DFT results

Within r²SCAN, Cr5Ir (space group P4/mmm) (remark: doubtful) is found to have a magnetic moment per formula unit of 3.04 μB.
ScHf2N2 (space group Immm) was studied in r²SCAN, where its net magnetisation per formula unit equals 0.00 Bohr magnetons.
Within HSE12s, K2RuF6 (space group P-3m1) (remark: other calculations of this phase find no net moment) is found to have a magnetic moment of 2.00 μB per formula unit.
Within HSE06+D3, Bi4O4Se3 (space group Amm2) is found to have a net magnetisation per formula unit of 0.00 Bohr magnetons.
SrMg2Ga2N4 (space group P4/m) was studied in r²SCAN, where its total moment μ_tot equals 0.00 μB per formula unit.
Within r²SCAN+U+rVV10, NiMn2VO6 (space group P1) (remark: the magnetic order is undecided) is found to have a total spin moment of 5.0 μB/formula unit.
PdTaBO6 (space group P42/m) was studied in r²SCAN, where its total magnetic moment equals 0.00 μB/formula unit.
ZrTiAl (space group P63/mmc) was studied in r²SCAN, where its total magnetic moment equals 0.00 μB per formula unit.
GaAlS3 (space group Cc) was studied in r²SCAN, where its net magnetic moment equals 0.00 μB/formula unit.
Hg3S2O7 (space group C2) was studied in r²SCAN+D4, where its net magnetic moment equals 0.00 μB per formula unit.
Within GGA-PBEsol, RbLuCdF6 (space group P-3) is found to have a total spin moment of 0.00 μB/formula unit.
Within r²SCAN, SrAu11Ge (space group C2/m) is found to have a magnetic moment of 0.00 μB per formula unit.
Within r²SCAN, Sc2Ir5SiB2 (space group P4/mbm) is found to have a magnetic moment per formula unit of 0.00 μB.
Within r²SCAN+rVV10, scheelite-type potassium perrhenate is found to have a magnetic moment of 0.00 μB/formula unit.
Within r²SCAN, Y3AgO6 (space group P-1) is found to have a net magnetic moment of 0.00 μB per formula unit.
Within r²SCAN, Ce4CuO9 (space group Fmmm) is found to have a total spin moment of 0.00 μB per formula unit.
Within r²SCAN, Y3InTe2 (space group Immm) is found to have a magnetic moment of 0.00 μB per formula unit.
Within GGA-PBEsol, LiY2Rh2 (space group P4/mbm) is found to have a total magnetic moment per formula unit of 0.00 μB.
Within r²SCAN+rVV10, NiHf2GeTe5 (space group Pm) is found to have a net magnetic moment of 0.00 μB/formula unit.
sodium peroxide (Na2O2) (space group P-62m) was studied in r²SCAN+rVV10, where its net moment per formula unit equals 0.00 μB.
AgNO3·H2O (space group P1) was studied in r²SCAN+D4, where its net moment equals 0.00 μB/formula unit.
CuBrCl (space group Cmc21) was studied in r²SCAN+D4, where its magnetic moment per formula unit equals 0.00 μB.
Cs2AuP (space group Cmcm) was studied in r²SCAN, where its total moment μ_tot equals 0.00 μB per formula unit.
V7SiO20 (space group P1) was studied in r²SCANh, where its net moment per formula unit equals 0.00 μB.
K3SiF7 (space group P4/mbm) was studied in r²SCAN+rVV10, where its total spin moment equals 0.00 μB/formula unit.
Within r²SCAN+U, Sr2CrSbO6 (space group C2/m) is found to have a net moment of 0.00 μB/formula unit.
Within r²SCAN+rVV10, Li5PO (space group Pnma) is found to have a net magnetic moment of 0.00 μB/formula unit.
Within SCAN, Fe12CoNiPt2 (space group I4/mmm) (remark: another spin order may be lower) is found to have a magnetic moment of 38.24 μB/formula unit.
Within r²SCAN, Na2CaUS4 (space group I-4m2) is found to have a magnetic moment of 0.00 μB per formula unit.
RbInTe2 (space group I4/mcm) was studied in GGA-PBE, where its magnetic moment per formula unit equals 0.00 μB.
BaSrCrNbO6 (space group F-43m) was studied in LDA+U (remark: not the ground state), where its magnetic moment equals 3.0 μB/formula unit.
SrIn2USe4 (space group P2/m) was studied in r²SCAN+rVV10, where its magnetic moment equals 0.00 μB per formula unit.